Crystal	Space group	System	Method	Result
C₅H₅CuN₃O₆	C2/c	-	HSE06 hybrid DFT	calculated smallest direct gap 3.74 eV
gold chromium selenide (AuCrSe₂)	R3̄m	-	HSE06 hybrid DFT	calculated smallest direct gap 2.06 eV; calculated band gap with SOC 0.99 eV
cesium lithium titanium antimonide (Cs₂LiTiSb₂)	Ibam	-	HSE06 hybrid DFT	calculated smallest direct gap 1.34 eV; calculated band gap with SOC 1.34 eV
VBO₄	I4̄	-	HSE06 hybrid DFT	calculated smallest direct gap 4.50 eV
C₁₃H₁₅NO	P1̄	-	HSE06 hybrid DFT	calculated smallest direct gap 4.58 eV; calculated band gap with SOC 4.52 eV
lead manganese chloride (PbMnCl₆)	R3̄m	-	HSE06 hybrid DFT	calculated smallest direct gap 1.97 eV; calculated band gap with SOC 1.95 eV
FrNp2O6	P-1	-	HSE06 hybrid DFT	calculated smallest direct gap 3.08 eV
barium lanthanum indium sulfide (BaLa₂In₂S₇)	Pbam	on the r2SCAN structure	HSE06 with spin-orbit coupling	calculated smallest direct gap 2.23 eV
thortveitite-type scandium digermanate	C2/m	-	HSE06 hybrid DFT	calculated smallest direct gap 6.31 eV
rubidium lutetium zinc selenide (RbLuZnSe₃)	Cmcm	-	HSE06 hybrid DFT	calculated smallest direct gap 3.14 eV; calculated band gap with SOC 3.00 eV
zinc iron fluoride (ZnFeF₄)	Cmmm	-	HSE06 hybrid DFT	calculated smallest direct gap 3.19 eV
BaCeP2	R-3m	-	HSE06 hybrid DFT	calculated smallest direct gap 1.21 eV; calculated band gap with SOC 0.96 eV